{"formula": "Rh3PdGe2", "sg": "Pmc21", "xc": "r2SCAN", "imaginary part of the dielectric constant due to interband transitions at 0.5 eV": 70, "imaginary part of the dielectric constant due to interband transitions at 0.75 eV": 54, "imaginary part of the dielectric constant due to interband transitions at 1 eV": 47, "imaginary part of the dielectric constant due to interband transitions at 1.25 eV": 39, "imaginary part of the dielectric constant due to interband transitions at 1.5 eV": 28, "imaginary part of the dielectric constant due to interband transitions at 2 eV": 20}
{"formula": "Zr2Se3", "sg": "P-31c", "xc": "r2SCAN", "imaginary part of the dielectric constant due to interband transitions at 0.5 eV": 15, "imaginary part of the dielectric constant due to interband transitions at 0.75 eV": 19, "imaginary part of the dielectric constant due to interband transitions at 1 eV": 20, "imaginary part of the dielectric constant due to interband transitions at 1.25 eV": 18, "imaginary part of the dielectric constant due to interband transitions at 1.5 eV": 9.6, "imaginary part of the dielectric constant due to interband transitions at 2 eV": 4.8}
{"formula": "Zr4NbAl3", "sg": "P4/mmm", "xc": "r2SCAN", "imaginary part of the dielectric constant due to interband transitions at 3 eV": 18, "imaginary part of the dielectric constant due to interband transitions at 5 eV": 8.1}
{"formula": "Ta6W", "sg": "C2/m", "xc": "r2SCAN", "imaginary part of the dielectric constant due to interband transitions at 0.5 eV": 92, "imaginary part of the dielectric constant due to interband transitions at 0.75 eV": 36, "imaginary part of the dielectric constant due to interband transitions at 1 eV": 17, "imaginary part of the dielectric constant due to interband transitions at 1.25 eV": 11, "imaginary part of the dielectric constant due to interband transitions at 1.5 eV": 9.4, "imaginary part of the dielectric constant due to interband transitions at 2 eV": 11}
{"formula": "Ho4Rh7Ge6", "sg": "Im-3m", "xc": "r2SCAN", "imaginary part of the dielectric constant due to interband transitions at 0.5 eV": 60, "imaginary part of the dielectric constant due to interband transitions at 0.75 eV": 26, "imaginary part of the dielectric constant due to interband transitions at 1 eV": 16, "imaginary part of the dielectric constant due to interband transitions at 1.25 eV": 15, "imaginary part of the dielectric constant due to interband transitions at 1.5 eV": 21, "imaginary part of the dielectric constant due to interband transitions at 2 eV": 29}
{"formula": "Hf3Se4", "sg": "C2/m", "xc": "r2SCAN", "imaginary part of the dielectric constant due to interband transitions at 3 eV": 5.6, "imaginary part of the dielectric constant due to interband transitions at 5 eV": 7.7}
{"formula": "TiNbZnIn", "sg": "Pmmm", "xc": "r2SCAN", "imaginary part of the dielectric constant due to interband transitions at 3 eV": 16, "imaginary part of the dielectric constant due to interband transitions at 5 eV": 10}
{"formula": "ScCoB", "sg": "Pnma", "xc": "r2SCAN", "imaginary part of the dielectric constant due to interband transitions at 3 eV": 12, "imaginary part of the dielectric constant due to interband transitions at 5 eV": 8.1}
{"formula": "La2Pd6AuB", "sg": "C2/m", "xc": "r2SCAN", "imaginary part of the dielectric constant due to interband transitions at 0.5 eV": 69, "imaginary part of the dielectric constant due to interband transitions at 0.75 eV": 43, "imaginary part of the dielectric constant due to interband transitions at 1 eV": 26, "imaginary part of the dielectric constant due to interband transitions at 1.25 eV": 23, "imaginary part of the dielectric constant due to interband transitions at 1.5 eV": 24, "imaginary part of the dielectric constant due to interband transitions at 2 eV": 16}
{"formula": "Pr2Re3B6", "sg": "C2/c", "xc": "r2SCAN", "imaginary part of the dielectric constant due to interband transitions at 3 eV": 16, "imaginary part of the dielectric constant due to interband transitions at 5 eV": 11}
{"formula": "Hf3Au", "sg": "Pm-3n", "xc": "r2SCAN", "imaginary part of the dielectric constant due to interband transitions at 3 eV": 11, "imaginary part of the dielectric constant due to interband transitions at 5 eV": 5.7}
{"formula": "Ni5Rh2Zn", "sg": "Fmmm", "xc": "r2SCAN", "imaginary part of the dielectric constant due to interband transitions at 0.5 eV": 114, "imaginary part of the dielectric constant due to interband transitions at 0.75 eV": 93, "imaginary part of the dielectric constant due to interband transitions at 1 eV": 62, "imaginary part of the dielectric constant due to interband transitions at 1.25 eV": 43, "imaginary part of the dielectric constant due to interband transitions at 1.5 eV": 35, "imaginary part of the dielectric constant due to interband transitions at 2 eV": 23}